We ran DFT (r2SCAN) on a neutral Cd monovacancy (VCd) in Hg₂CdZnS₄ [I4̄2m, No. 121] (Cd-rich) and found that its E_f is 3.58 eV. When a neutral Zr monovacancy (VZr) in ZrCo₃B₂ [P6/mmm, No. 191] (Zr-rich) is calculated with DFT (r2SCAN) (remark: Another defect let the crystal relax to a form that is 6 meV per atom lower, so the crystal may be unstable, though in a metal so small a gain may come from the sampling of k-points), the E_f is 4.67 eV. We ran hybrid DFT (HSE06) on a neutral Cd monovacancy (VCd) in CdHg₃Te₄ [I4̄2m, No. 121] (32-atom supercell, elemental reference states) (remark: doubtful: it includes the strain energy of another functional's geometry) and found that its E_f is 2.89 eV. When a neutral Te monovacancy (VTe) in BaCuTeF [P4/nmm, No. 129] (Te-rich) is calculated with DFT (r2SCAN), the E_f is 2.67 eV. When a neutral C monovacancy (VC) (next to 6 Hf) in Hf₃ZrC₂N₂ [R3m, No. 160] (32-atom supercell, elemental reference states) is calculated with BLYP (remark: doubtful: it includes the strain energy of another functional's geometry), the E_f is 2.36 eV. We ran hybrid DFT (HSE06) on a neutral Co antisite on the Mo site (CoMo) in MoCo₂Al [Fm3̄m, No. 225] (32-atom supercell, elemental reference states) (remark: doubtful: it includes the strain energy of another functional's geometry) and found that its E_f is -0.41 eV. We ran DFT (r2SCAN) on a neutral N vacancy in Ca2BN [C2/m] (N-rich) and found that its E_f is 3.53 eV. We ran DFT (r2SCAN) on a neutral Ga monovacancy (VGa) in Sr₃GaO [Pm3̄m, No. 221] (40-atom supercell, elemental reference states) (remark: doubtful) and found that its E_f is 1.34 eV.